ordered MgGe$_{0.5}$Si$_{0.5}$N$_2$ (I-42m); r²SCAN; unit cell volume (16 atoms) 176.5 Å³
HgZnTe$_2$ (P-4m2); Stillinger-Weber (force field); cell volume 123.7 Å³; number of formula units Z 1